Computed values

| crystal | space group | system | functional | remark | result |
|---|---|---|---|---|---|
| CaMgGe | Pnma | electrons | r2SCAN + SOC | The undoped crystal's own electrons and holes change the coefficient by 10 μV/K or more up to 10¹⁸ per cm³ at 300 K, up to 10¹⁹ at 600 K and up to 10²⁰ at 900 K, and the second set's often at heavier doping and lower temperature too. Those values hang on the gap, and on giving electrons and holes the same relaxation time. r2SCAN usually makes a gap too narrow. HSE06 gives these bands a gap of 0.27 eV | (PF/τ)_max (600 K) 44 ×10¹⁰ W/(m K² s); (PF/τ)_max (900 K) 76 ×10¹⁰ W/(m K² s) |
| CuMo<sub>2</sub>SbO<sub>8</sub> | C2/c, monoclinic | p-type carriers | HSE06 + SOC | The holes are so heavy that they may hop rather than move in bands, which the calculation assumes | (PF/τ)_max (300 K) 3.9 ×10¹⁰ W/(m K² s); (PF/τ)_max (600 K) 3.4 ×10¹⁰ W/(m K² s); (PF/τ)_max (900 K) 2.7 ×10¹⁰ W/(m K² s) |
| CdCN3H6Br3 | C2/c | holes | HSE06 + SOC | - | (PF/τ)_max (300 K) 20 ×10¹⁰ W/(m K² s); (PF/τ)_max (600 K) 20 ×10¹⁰ W/(m K² s); (PF/τ)_max (900 K) 19 ×10¹⁰ W/(m K² s) |
| TiSnO<sub>4</sub> | Cm, monoclinic | conduction-band electrons | HSE06 + SOC | - | (PF/τ)_max (300 K) 4.4 ×10¹⁰ W/(m K² s); (PF/τ)_max (600 K) 12 ×10¹⁰ W/(m K² s); (PF/τ)_max (900 K) 17 ×10¹⁰ W/(m K² s) |
| Rb<sub>3</sub>ZnH<sub>5</sub> | I4/mcm, tetragonal | conduction-band electrons | HSE06 + SOC | - | (PF/τ)_max (300 K) 11 ×10¹⁰ W/(m K² s); (PF/τ)_max (600 K) 35 ×10¹⁰ W/(m K² s); (PF/τ)_max (900 K) 60 ×10¹⁰ W/(m K² s) |
| Ba<sub>3</sub>In<sub>2</sub>P<sub>4</sub> | C2/c, monoclinic | p-type carriers | r2SCAN + SOC | - | (PF/τ)_max (300 K) 3.9 ×10¹⁰ W/(m K² s); (PF/τ)_max (600 K) 11 ×10¹⁰ W/(m K² s); (PF/τ)_max (900 K) 19 ×10¹⁰ W/(m K² s) |
| SrAl2S4 | Cccm | holes | HSE06 + SOC | - | (PF/τ)_max (300 K) 20 ×10¹⁰ W/(m K² s); (PF/τ)_max (600 K) 38 ×10¹⁰ W/(m K² s); (PF/τ)_max (900 K) 49 ×10¹⁰ W/(m K² s) |
| BeCdSn<sub>2</sub>As<sub>4</sub> | I-4, tetragonal | conduction-band electrons | HSE06 + SOC | - | maximum power factor per unit relaxation time (PF/τ) for Seebeck magnitudes ≥ 100 μV/K at 300 K 2.9 ×10¹⁰ W/(m K² s); maximum power factor per unit relaxation time (PF/τ) for Seebeck magnitudes ≥ 100 μV/K at 600 K 14 ×10¹⁰ W/(m K² s); maximum power factor per unit relaxation time (PF/τ) for Seebeck magnitudes ≥ 100 μV/K at 900 K 35 ×10¹⁰ W/(m K² s) |
| Ag<sub>2</sub>InAlSe<sub>4</sub> | I-4, tetragonal | p-type carriers | r2SCAN + SOC | The undoped crystal's own electrons and holes change the coefficient by 10 μV/K or more up to 10¹⁸ per cm³ at 900 K, and the second set's often at heavier doping and lower temperature too. Those values hang on the gap, and on giving electrons and holes the same relaxation time. r2SCAN usually makes a gap too narrow. HSE06 gives these bands a gap of 1.57 eV | (PF/τ)_max (300 K) 15 ×10¹⁰ W/(m K² s); (PF/τ)_max (600 K) 34 ×10¹⁰ W/(m K² s); (PF/τ)_max (900 K) 45 ×10¹⁰ W/(m K² s) |
| AgGa<sub>2</sub>AsSe<sub>2</sub> | I-4m2, tetragonal | p-type carriers | HSE06 + SOC | - | maximum power factor per unit relaxation time (PF/τ) for Seebeck magnitudes ≥ 100 μV/K at 300 K 8.1 ×10¹⁰ W/(m K² s) |
| LiSrB<sub>3</sub>S<sub>6</sub> | Cc, monoclinic | conduction-band electrons | HSE06 + SOC | - | (PF/τ)_max (300 K) 7.5 ×10¹⁰ W/(m K² s); (PF/τ)_max (600 K) 6.8 ×10¹⁰ W/(m K² s); (PF/τ)_max (900 K) 6.5 ×10¹⁰ W/(m K² s) |
| ZrSe<sub>5</sub> | Cmcm, orthorhombic | p-type carriers | r2SCAN + SOC | The undoped crystal's own electrons and holes change the coefficient by 10 μV/K or more up to 10¹⁸ per cm³ at 300 K, up to 10¹⁹ at 600 K and up to 10²⁰ at 900 K, and the second set's often at heavier doping and lower temperature too. Those values, of which some even have their sign reversed, hang on the gap, and on giving electrons and holes the same relaxation time. r2SCAN usually makes a gap too narrow. HSE06 gives these bands a gap of 0.19 eV | maximum power factor per unit relaxation time (PF/τ) for Seebeck magnitudes ≥ 100 μV/K at 600 K 19 ×10¹⁰ W/(m K² s); maximum power factor per unit relaxation time (PF/τ) for Seebeck magnitudes ≥ 100 μV/K at 900 K 35 ×10¹⁰ W/(m K² s) |
| B<sub>8</sub>O | Cm, monoclinic | conduction-band electrons | HSE06 + SOC | - | (PF/τ)_max (300 K) 12 ×10¹⁰ W/(m K² s); (PF/τ)_max (600 K) 26 ×10¹⁰ W/(m K² s); (PF/τ)_max (900 K) 37 ×10¹⁰ W/(m K² s) |
| PrBi<sub>2</sub>O<sub>4</sub>I | P4/mmm, tetragonal | p-type carriers | HSE06 | - | (PF/τ)_max (300 K) 17 ×10¹⁰ W/(m K² s); (PF/τ)_max (600 K) 33 ×10¹⁰ W/(m K² s); (PF/τ)_max (900 K) 60 ×10¹⁰ W/(m K² s) |
| K<sub>2</sub>CuCl<sub>3</sub> (potassium trichlorocuprate(I)) | Pnma, orthorhombic | p-type carriers | r2SCAN + SOC | The holes are so heavy that they may hop rather than move in bands, which the calculation assumes | (PF/τ)_max (300 K) 12 ×10¹⁰ W/(m K² s); (PF/τ)_max (600 K) 17 ×10¹⁰ W/(m K² s); (PF/τ)_max (900 K) 19 ×10¹⁰ W/(m K² s) |
| AuPO<sub>4</sub> (gold(III) phosphate) | C2/c, monoclinic | p-type carriers | HSE06 + SOC | - | (PF/τ)_max (300 K) 26 ×10¹⁰ W/(m K² s); (PF/τ)_max (600 K) 29 ×10¹⁰ W/(m K² s); (PF/τ)_max (900 K) 28 ×10¹⁰ W/(m K² s) |
| LaYO<sub>3</sub> (lanthanum yttriate) | Imma, orthorhombic | p-type carriers | HSE06 + SOC | - | maximum power factor per unit relaxation time (PF/τ) for Seebeck magnitudes ≥ 100 μV/K at 300 K 5.9 ×10¹⁰ W/(m K² s) |
| rutile PtO2 | P42/mnm | electrons | r2SCAN + SOC | The undoped crystal's own electrons and holes change the coefficient by 10 μV/K or more up to 10²¹ per cm³ at 300 K, up to 10²¹ at 600 K and up to 10²¹ at 900 K, and the second set's often at heavier doping and lower temperature too. Those values hang on the overlap, and on giving electrons and holes the same relaxation time. r2SCAN can close a real gap. HSE06 gives these bands a gap of 0.74 eV | (PF/τ)_max (300 K) 5.5 ×10¹⁰ W/(m K² s); (PF/τ)_max (600 K) 28 ×10¹⁰ W/(m K² s); (PF/τ)_max (900 K) 46 ×10¹⁰ W/(m K² s) |
| Ag<sub>2</sub>S<sub>3</sub> | Fdd2, orthorhombic | conduction-band electrons | HSE06 + SOC | - | maximum power factor per unit relaxation time (PF/τ) for Seebeck magnitudes ≥ 100 μV/K at 300 K 11 ×10¹⁰ W/(m K² s) |
| Ca4LaO(BO3)3 | Cm | electrons | HSE06 + SOC | - | (PF/τ)_max (300 K) 6.1 ×10¹⁰ W/(m K² s); (PF/τ)_max (600 K) 14 ×10¹⁰ W/(m K² s); (PF/τ)_max (900 K) 21 ×10¹⁰ W/(m K² s) |
| Ga<sub>3</sub>AlN<sub>4</sub> | P-43m, cubic | conduction-band electrons | HSE06 + SOC | - | (PF/τ)_max (300 K) 2.0 ×10¹⁰ W/(m K² s); (PF/τ)_max (600 K) 5.5 ×10¹⁰ W/(m K² s); (PF/τ)_max (900 K) 9.9 ×10¹⁰ W/(m K² s) |
| Ga<sub>2</sub>SnSe<sub>4</sub> | Cccm, orthorhombic | p-type carriers | r2SCAN + SOC | - | (PF/τ)_max (300 K) 8.0 ×10¹⁰ W/(m K² s); (PF/τ)_max (600 K) 20 ×10¹⁰ W/(m K² s); (PF/τ)_max (900 K) 29 ×10¹⁰ W/(m K² s) |
| CaZr<sub>4</sub>O<sub>9</sub> | C2/m, monoclinic | p-type carriers | r2SCAN + SOC | - | (PF/τ)_max (300 K) 2.0 ×10¹⁰ W/(m K² s); (PF/τ)_max (600 K) 6.5 ×10¹⁰ W/(m K² s); (PF/τ)_max (900 K) 9.5 ×10¹⁰ W/(m K² s) |
| CaSc<sub>2</sub>O<sub>4</sub> (calcium scandium oxide) | Fd-3m, cubic | conduction-band electrons | HSE06 + SOC | - | (PF/τ)_max (300 K) 7.6 ×10¹⁰ W/(m K² s); (PF/τ)_max (600 K) 21 ×10¹⁰ W/(m K² s); (PF/τ)_max (900 K) 38 ×10¹⁰ W/(m K² s) |